* C$_{8}$H$_{9}$NO$_{2}$S (#2): r²SCAN+rVV10 unsigned quadrupole coupling constant (QCC) of S 38.8 MHz, highest nuclear quadrupole resonance frequency of sulfur 21.3 MHz